SnS₂ in P2₁/c by r²SCAN+D3(BJ) => unit cell volume 329.4 Å³, number of formula units Z 4
Na₃BO₃ in P2₁/c by DFT-r2SCAN => unit cell volume (Z = 4) 331.0 Å³
PtCoRuSi₆ in P3m1 by PET-OMat-S (machine-learned potential) => unit cell volume 132.9 Å³, number of formula units Z 1
RhYC in P4₂/mmc by DFT-HSE06 => unit cell volume (6 atoms) 98.85 Å³
Si₃Se₂O₄ in C2 by WC => unit cell volume (18 atoms) 317.0 Å³
AcRuCoO6 in P-31c by DFT-r2SCAN => unit cell volume (Z = 2) 235.8 Å³
Ga₂AlIr₂La₂ in Cm by DFT-r2SCAN => unit cell volume (14 atoms) 290.8 Å³, volume per atom 20.77 Å³
ε-InSe in P6̄m2 by DFT (LDA) => unit cell volume (Z = 4) 225.7 Å³, volume per atom 28.22 Å³
GaP₃N₆ in C2/c by r²SCAN+rVV10 => unit cell volume 846.4 Å³, number of formula units Z 8, volume per atom 10.58 Å³
SnPtMg₂Sr in Fmm2 by N12 => unit cell volume (Z = 4) 480.5 Å³, volume per atom 24.03 Å³
SBr₂ in Cc by r²SCAN+D4 => unit cell volume (12 atoms) 367.8 Å³
Mg2La4TlGaN2 in I4/mmm by HISS => unit cell volume 465.7 Å³, number of formula units Z 2
Bi₂K₈Te in Immm by r²SCAN+rVV10 => unit cell volume 894.1 Å³, number of atoms in the cell 22, volume per atom 40.64 Å³
Al₂BSb₃ in I4̄m2 by DFT-r2SCAN => unit cell volume 307.4 Å³, number of formula units Z 2
Na₂BeC₂N₄ in Pn3̄m by DFT-PBEsol => unit cell volume (Z = 2) 293.4 Å³
AgAuSn in I4mm by MACE-MPA-0 (machine-learned potential) => unit cell volume 123.6 Å³, number of atoms in the cell 6, volume per atom 20.60 Å³